Within PBEsol, LaPt [Cmcm] is found to have a unit cell volume of 194.5 Å³ and a number of atoms in the cell of 8.

Within r²SCAN, Rb2AgCuF6 [P4/mmm] is found to have a unit cell volume (10 atoms) of 152.0 Å³.

Within r2SCAN+D3(BJ), C6H8B2Se4 [P-1] is found to have a unit cell volume (20 atoms) of 279.1 Å³.

Within r²SCAN, In4AlAs5 [R3m] is found to have a unit cell volume (hexagonal axes) of 819.4 Å³, a number of formula units Z of 3 and a volume per atom of 27.31 Å³.

elpasolite Cs2LiLaCl6 was studied in CHGNet 0.3.0 (machine-learned potential), where its unit cell volume (Z = 4) equals 1282 Å³ and its volume per atom equals 32.04 Å³.

Within r2SCAN+rVV10, Li2PdF6 [C2/m] is found to have a unit cell volume of 198.4 Å³ and a number of atoms in the cell of 18.

Within PBE, BiRuO3 [R3m] is found to have a unit cell volume (hexagonal axes, Z = 3) of 202.0 Å³.

Mg2PCl [R3m] was studied in SevenNet-l3i5+D3(BJ) (machine-learned potential), where its unit cell volume (hexagonal axes, Z = 3) equals 286.5 Å³.

diamond-cubic Ge [Fd-3m] was studied in PBE, where its unit cell volume equals 193.3 Å³ and its number of atoms in the cell equals 8.

Within mBEEF, Nb6CN5 [P-3m1] is found to have a unit cell volume of 128.4 Å³ and a number of formula units Z of 1.

YInSTe [R3m] was studied in optB86b-vdW, where its unit cell volume (hexagonal axes) equals 354.3 Å³ and its number of formula units Z equals 3.

Within r2SCAN+rVV10, YAuTe2 [P-421m] is found to have a unit cell volume (8 atoms) of 226.2 Å³.

NaPdGe [P213] was studied in r²SCAN, where its unit cell volume equals 277.3 Å³, its number of formula units Z equals 4 and its volume per atom equals 23.11 Å³.

Within SOGGA, HfNb2C2 [Immm] is found to have a unit cell volume of 134.8 Å³, a number of formula units Z of 2 and a volume per atom of 13.48 Å³.

Sr2CoZnO2Se2 [P3m1] was studied in HSE06 (remark: not the ground state), where its unit cell volume (8 atoms) equals 165.6 Å³ and its volume per atom equals 20.70 Å³.

Within r2SCAN+U, Li2AgFeCl6 [R-3] is found to have a unit cell volume (hexagonal axes, 30 atoms) of 632.1 Å³.

Within r2SCAN+rVV10, YZrSb [I4/mmm] is found to have a unit cell volume (12 atoms) of 301.7 Å³.

Gd3Ga5O12 [Ia-3d] was studied in r2SCANh, where its unit cell volume equals 1883 Å³ and its number of atoms in the cell equals 160.

Within Stillinger-Weber (force field), Zn5S3Se2 [Cm] is found to have a unit cell volume of 423.7 Å³, a number of atoms in the cell of 20 and a volume per atom of 21.18 Å³.

Within PBE+D3(BJ), Pt2Se3Te [P3m1] is found to have a unit cell volume of 127.4 Å³ and a number of formula units Z of 1.

Within r²SCAN, FeNbTe3 [P21/m] is found to have a unit cell volume (Z = 2) of 283.4 Å³.

TiAg5 [P-62m] was studied in SOGGA11, where its unit cell volume equals 108.2 Å³ and its number of formula units Z equals 1.

Within LDA, Ga2Al2AsSb3 [Cm] is found to have a unit cell volume of 425.0 Å³, a number of formula units Z of 2 and a volume per atom of 26.56 Å³.

Au2CdIn [Pm] was studied in r²SCAN, where its unit cell volume (4 atoms) equals 81.84 Å³.